{"formula": "Br5IPbRb2Sn", "sg": "Pmmm, #47", "xc": "PET-OMat-S (machine-learned potential)", "unit cell volume (Z = 1) [Å³]": 434.2}
{"formula": "Ba9Ga4", "sg": "I4/m", "xc": "r2SCAN", "unit cell volume (26 atoms) [Å³]": 1080}
{"formula": "Ti3NbC2", "sg": "R-3m", "xc": "LDA", "unit cell volume (hexagonal axes, Z = 6) [Å³]": 460.1, "volume per atom [Å³]": 12.78}
{"formula": "AlInP2", "sg": "Cm, #8", "xc": "PET-OMAD-S (machine-learned potential)", "unit cell volume [Å³]": 546.1, "number of formula units Z": 6, "volume per atom [Å³]": 22.75}